Simulation summary

At the PBEsol+DMFT level, cubic perovskite BaMoO₃ shows a max. long-lived d moment (PM state) of 0.572 μB, a max. instantaneous d moment of 1.800 μB and a quasi-particle mass in units of the bare band mass of 1.587.
According to MACE-MPA-0 (machine-learned potential), tetragonal SrFe₂C₂ [No. 139] has a G_Hill of 60.16 GPa, a Young's modulus E in the Hill approximation of 155.9 GPa, a C11 of 276.0 GPa, a C12 of 64.81 GPa, a C13 of 68.15 GPa and a C33 of 203.0 GPa.
At the DFT (r2SCAN) level, TaVCo2 [P4/mmm] shows a ρλ along the worst axis of 16.6 ×10⁻¹⁶ Ω m² and a current spin polarisation P of 12 %.
At the DFT (r2SCAN) level, monoclinic Ca₂Ga₂Si [No. 12] shows a D(EF) of 0.23 per eV per atom.
At the DFT (r2SCAN) level, rhombohedral Rb₂TlScF₆ [No. 148] shows a Vzz at the Rb nucleus of 2.59 ×10²¹ V/m², an electric field gradient asymmetry η at the rubidium nucleus of 0.00, a size of the Rb NMR quadrupolar coupling CQ of 8.37 MHz, a max. NQR freq. (Rb) of 4.19 MHz, a Vzz at the Tl nucleus of 5.38 ×10²¹ V/m² and an electric field gradient asymmetry η at the thallium nucleus of 0.00.
According to DFT (r2SCAN), migration of the In interstitial in zinc-blende ZnS (1+ charge state) has an Em (3D) of 0.39 eV.
According to DFT (r2SCAN), orthorhombic Ti₄Mn₃Co [No. 47] has a small-sphere absorption in water over the 400–700 nm range of 12 μm²/μm³ and a small-sphere absorption in water over the 700–1350 nm range of 6.2 μm²/μm³.
At the DFT (r2SCAN) level, rhombohedral CaHf(BO₃)₂ [No. 148] (at a temperature of 600 K) shows a third-order force as a percentage of the second-order force for classical thermal displacements of 19, a four-phonon scattering as a percentage of all scattering of heat-carrying phonons of 9 and a percentage contribution of tunneling to thermal conductivity of 12.
At the DFT (r2SCAN) level, recoil-free γ-ray resonance absorption by iridium-193 in monoclinic Ir₂ZnIn₂ [No. 15] shows an Ir isomer shift relative to Ir metal of -0.03 mm/s.
According to DFT (r2SCAN), amorphous Fe61Co27B12 (remark: a learned potential made the glass) has a density ρ of 7.77 g/cc.
At the r²SCAN+U level, rhombohedral Ag₂CoMnCl₆ [No. 146] shows an electron DOS effective mass of 7.8 m_0, a 300 K effective density of conduction-band states NC of 5.5e+20 per cm³, an energy distance to the next-lowest conduction band with the same spin orientation of 0.34 eV, a separation between Ec↑ and Ec↓ of 1.05 eV, an effective hole mass of 3.6 m_0 and a valence-band density-of-states effective mass of 4.3 m_0.
At the r²SCAN+U level, orthorhombic K₃Pu₂O₇ [No. 36] shows an energy above the convex hull of 50 meV/atom and a density ρ of 5.99 g/cc.